formula, symmetry, case, theory, remark, result, experiment
tetragonal GeBr4, #121, at 6 GPa, LDA, -, mean electron effective mass 0.53 electron masses, -
rhombohedral Rb4MgAs2, #166, -, r2SCAN+rVV10, -, mean Bader charge (Rb) 0.72 e; mean Bader charge (Mg) 1.29 e; mean Bader charge (As) -2.09 e, -
cubic KRbReBr6, #216, -, LDA (VWN), not the ground state, largest spin moment on one atom 1.869 μB, -
amorphous Si0.66Al0.27Ti0.07O1.86, -, -, a learned potential, -, density 2.358 g/cm³; number density 68.949 atoms/nm³; mean coordination of the cations 4.087, -
monoclinic DyEr2In3Te6, #12, -, r2SCAN+rVV10, 4f levels left out, computed band gap with spin-orbit coupling 0.00 eV, -
PbTi2O6, C2/m, interstitial O, r2SCAN with HSE06 band edges, -, transition level above valence band (+4/+3) 0.40 eV; transition level below conduction band (+4/+3) 1.83 eV; transition level above valence band (+3/+2) 1.17 eV; transition level below conduction band (+3/+2) 1.06 eV; transition level above valence band (+2/+1) 1.24 eV; transition level below conduction band (+2/+1) 0.98 eV, -
α-RbN3, #140, -, r²SCAN, -, shear modulus 10.4 GPa; Young's modulus 26.8 GPa; Poisson ratio 0.29; density 2.84 g/cm³; hydrostatic bulk modulus 20.9 GPa; universal anisotropy index 0.17, "density = 2.79 g/cm³ (tetragonal, 298 K), bulk modulus = 24 GPa"
monoclinic Fe3RhIr6, #11, -, r²SCAN, -, formation energy -0.10 eV per atom, -
tetragonal Sm4Si2O7S3, #141, 300 K, r²SCAN, -, lattice thermal conductivity 1.4 W/(m K); isotopically pure lattice thermal conductivity 1.4 W/(m K); lattice thermal conductivity in 100 nm grains 1.2 W/(m K); lattice thermal diffusivity 0.66 mm²/s; isochoric heat capacity 2.07 MJ/(m³ K); heat capacity weighted anharmonic linewidth percent of frequency 3.0, -
BiSiF7, P21, -, r2SCAN shifted to the HSE06 gap + SOC, -, onset of direct absorption at 1 per μm 6.11 eV; computed onset above band gap 0.15 eV; onset of direct absorption at 10 per μm 6.19 eV; direct absorption at 589 nm 0.00 per μm; efficiency of an ideal solar cell 0.5 μm thick by direct absorption 0.0 %, -
tetragonal Zr4Al, #87, -, r²SCAN, -, elastic constant (C16) -4.7 GPa, -
tetragonal HfNi2Al5, #139, -, r²SCAN, -, field gradient Vzz (Hf) -4.59 ×10²¹ V/m²; field gradient's asymmetry (Hf) 0.00; quadrupole coupling size (Hf) 374 MHz; highest NQR line (Hf) 80.2 MHz; field gradient Vzz (Ni) -0.89 ×10²¹ V/m²; field gradient's asymmetry (Ni) 0.00, -
BaCaV2O7, Pnma, -, r²SCAN, without LO-TO splitting, highest zone-center phonon frequency 988 cm⁻¹, -
"AlP0.75Sb0.25/Al0.75Ga0.25As heterojunction, pseudomorphic on GaAs(001)", -, -, HSE06 + SOC, -, hole barrier from the first layer into the second 0.067 eV; computed first layer's gap 1.504 eV; computed second layer's gap 1.961 eV, -
tetragonal BaAu3Ga, #107, -, r²SCAN, -, plasma frequency 4.08 eV; rms Fermi velocity 6.07 ×10⁵ m/s; resistivity times mean free path 20.0 ×10⁻¹⁶ Ω m²; lowest plasma frequency 3.41 eV; highest plasma frequency 4.37 eV; resistivity times mean free path along best axis 18.0 ×10⁻¹⁶ Ω m², -
C6H6N4O3Pb, P-1, "S on O's site, site 2i at 0.19 0.34 0.51, in equilibrium with the phases into which the crystal would decompose", r2SCAN+rVV10 with HSE06 band edges, further charges may be stable, formation energy with Fermi level at valence band top (charge +1) 0.86 eV; formation energy with Fermi level at valence band top (charge 0) 1.57 eV, -